Task: estimate the DFT-PBEsol result for YLuO3 (Pnma, no. 62) ((001) in-plane biaxial strain of +3%).
Answer: lowest optical phonon at the zone centre (negative if imaginary) 56.74 cm⁻¹, mean electronic relative permittivity 4.518 and long-wavelength refractive index (mean over directions) 2.126